We ran r2SCAN on Sr4ZnGa in P-1 and found that its quadrupole coupling size (Ga) is 17.1 MHz and its highest NQR line (Ga) is 9.19 MHz.
When Ca2RuO4 in I4/mmm is calculated with r2SCAN, the quadrupole coupling size (Ru) is 17.5 MHz and the highest NQR line (Ru) is 5.26 MHz.
When KCuSbI6 in C2 is calculated with r²SCAN+U+rVV10, the quadrupole coupling size (Cu) is 11.4 MHz, the highest NQR line (Cu) is 6.48 MHz, the field gradient Vzz (Sb) is 2.78 ×10²¹ V/m², the field gradient's asymmetry (Sb) is 0.23, the quadrupole coupling size (Sb) is 36.4 MHz and the highest NQR line (Sb) is 10.8 MHz.
When ScHf2Ni4Ge2Si2 in Immm is calculated with r2SCAN, the quadrupole coupling size (Hf) is 970 MHz, the highest NQR line (Hf) is 198 MHz, the field gradient Vzz (Ni) is 1.48 ×10²¹ V/m², the field gradient's asymmetry (Ni) is 0.60, the quadrupole coupling size (Ni) is 5.81 MHz and the highest NQR line (Ni) is 3.08 MHz.
When ScGaO3 in Pnma is calculated with r2SCAN, the quadrupole coupling size (Ga) is 13.0 MHz and the highest NQR line (Ga) is 7.26 MHz.
We ran r²SCAN+rVV10 on Tl3Mn2VTe6 in C2/m and found that its quadrupole coupling size (V) is 1.59 MHz and its highest NQR line (V) is 0.330 MHz.
We ran r2SCAN on HfTi2Ga in Cmcm and found that its quadrupole coupling size (Ga) is 9.12 MHz and its highest NQR line (Ga) is 5.26 MHz.
When SrMgCuGe2 in I-4m2 is calculated with r2SCAN, the quadrupole coupling size (Mg) is 3.72 MHz, the highest NQR line (Mg) is 1.12 MHz, the field gradient Vzz (Cu) is -0.91 ×10²¹ V/m², the field gradient's asymmetry (Cu) is 0.00, the quadrupole coupling size (Cu) is 4.83 MHz and the highest NQR line (Cu) is 2.41 MHz.
We ran r2SCAN on Zr4InSbN2 in P-6m2 and found that its quadrupole coupling size (Sb) is 150 MHz, its highest NQR line (Sb) is 44.9 MHz, its field gradient Vzz (N) is -0.29 ×10²¹ V/m², its field gradient's asymmetry (N) is 0.00, its quadrupole coupling size (N) is 0.143 MHz and its highest NQR line (N) is 0.107 MHz.
When In2AlP3 in I-4m2 is calculated with r2SCAN, the quadrupole coupling size (Al) is 3.48 MHz and the highest NQR line (Al) is 1.04 MHz.
We ran r2SCAN on TiNbSn2Sb2 in P4mm and found that its quadrupole coupling size (Nb) is 60.3 MHz, its highest NQR line (Nb) is 10.1 MHz, its field gradient Vzz (Sn) is -15.6 ×10²¹ V/m² and its field gradient's asymmetry (Sn) is 0.00.
When CaVMoO6 in Cc is calculated with r²SCAN+U, the quadrupole coupling size (V) is 6.71 MHz, the highest NQR line (V) is 1.43 MHz, the field gradient Vzz (Mo) is 12.6 ×10²¹ V/m², the field gradient's asymmetry (Mo) is 0.54, the quadrupole coupling size (Mo) is 6.68 MHz and the highest NQR line (Mo) is 1.91 MHz.